Mn5Si3 [No. 140] was studied in r2SCAN meta-GGA, where its unit cell volume equals 411.2 Å³ and its number of formula units Z equals 4. WSnSe4 [No. 187] was studied in DFT-LDA, where its unit cell volume equals 132.4 Å³ and its number of formula units Z equals 1. CuLi3O3 [No. 136] was studied in r2SCAN meta-GGA, where its unit cell volume equals 267.1 Å³ and its number of formula units Z equals 4. Within PBEsol+D3, CaPbF6 [R-3] (remark: doubtful: it relaxed to a cell whose proportions differ from the given one's by over 8%) is found to have a unit cell volume (hexagonal axes) of 368.5 Å³, a number of formula units Z of 3 and a volume per atom of 15.36 Å³. Mn3Ge [Fm-3m] was studied in HSE06 hybrid DFT, where its unit cell volume equals 258.7 Å³ and its number of atoms in the cell equals 16. Al2AgAsSe2 [No. 119] was studied in r2SCAN+SOC, where its unit cell volume (Z = 2) equals 289.0 Å³. Within r2SCAN+rVV10, bismuthinite (Bi2S3) [Pnma] is found to have a unit cell volume (20 atoms) of 501.8 Å³ and a volume per atom of 25.09 Å³. Within DFT (PBEsol), Bi3Sb [No. 6] is found to have a unit cell volume (Z = 1) of 134.1 Å³. Within MACE-MPA-0 (machine-learned potential), TaLaBa2O6 [No. 12] is found to have a unit cell volume of 332.2 Å³, a number of formula units Z of 2 and a volume per atom of 16.61 Å³. Within PET-OMAD-S (machine-learned potential), WTi3Si2Ge2 [Pmm2] is found to have a unit cell volume (Z = 1) of 119.7 Å³. Within DFT (PBE), SnKSb [No. 186] is found to have a unit cell volume (Z = 2) of 229.1 Å³ and a volume per atom of 38.18 Å³. Zn2SO [No. 115] was studied in r2SCAN meta-GGA, where its unit cell volume (4 atoms) equals 61.11 Å³. Within DFT (PBEsol), rutile-type ruthenium dioxide is found to have a unit cell volume of 61.67 Å³ and a number of atoms in the cell of 6. SrRhGe3 [I4mm] was studied in vdW-DF2, where its unit cell volume equals 229.3 Å³, its number of atoms in the cell equals 10 and its volume per atom equals 22.93 Å³. SnNb5 [No. 65] was studied in optB88-vdW, where its unit cell volume (12 atoms) equals 227.1 Å³. Al4AgCu15 [No. 123] was studied in r2SCAN meta-GGA, where its unit cell volume (20 atoms) equals 245.0 Å³. Within r2SCAN meta-GGA, Y2NbIr4Ga3 [P-4m2] is found to have a unit cell volume (Z = 1) of 184.3 Å³. Within r2SCAN meta-GGA, YSr4CsAs4 [No. 194] is found to have a unit cell volume of 734.8 Å³ and a number of atoms in the cell of 20. Within r2SCAN+rVV10, HgSr2Te2 [No. 129] is found to have a unit cell volume of 349.3 Å³, a number of atoms in the cell of 10 and a volume per atom of 34.93 Å³. CuNiRu [No. 156] was studied in DFT (PBEsol), where its unit cell volume (3 atoms) equals 35.68 Å³. Ir5Y [No. 191] was studied in r2SCAN+SOC, where its unit cell volume (Z = 1) equals 103.3 Å³. Within HSE06 hybrid DFT, Ga5InN5Sb [No. 156] is found to have a unit cell volume of 176.5 Å³ and a number of atoms in the cell of 12. BaCa [Cmmm] was studied in DFT-LDA, where its unit cell volume equals 178.8 Å³, its number of atoms in the cell equals 4 and its volume per atom equals 44.71 Å³. Within DFT (PBEsol), In3GaAl2P6 [Cm] is found to have a unit cell volume (24 atoms) of 545.1 Å³ and a volume per atom of 22.71 Å³. MoVF6 [No. 148] was studied in r2SCAN meta-GGA, where its unit cell volume (hexagonal axes) equals 316.1 Å³ and its number of formula units Z equals 3. Ni4TaP2 [No. 136] was studied in r2SCAN meta-GGA, where its unit cell volume equals 161.1 Å³, its number of atoms in the cell equals 14 and its volume per atom equals 11.51 Å³. YCsS2 [No. 160] was studied in OFR2, where its unit cell volume (hexagonal axes) equals 338.1 Å³ and its number of formula units Z equals 3. Within r2SCAN meta-GGA, LT-PtTiGe is found to have a unit cell volume (12 atoms) of 210.6 Å³. Within r2SCAN meta-GGA, Sr2Ta2O7 [C2/m] is found to have a unit cell volume (Z = 2) of 394.6 Å³. Within MACE-MPA-0 (machine-learned potential), Co2Fe3Mn2 [No. 12] is found to have a unit cell volume of 159.6 Å³ and a number of atoms in the cell of 14. Within DFT-LDA, In5Al3P5As3 [P3m1] is found to have a unit cell volume of 382.3 Å³ and a number of atoms in the cell of 16. PbHgCs2Cl6 [No. 225] was studied in DFT (PBEsol), where its unit cell volume equals 1283 Å³ and its number of formula units Z equals 4.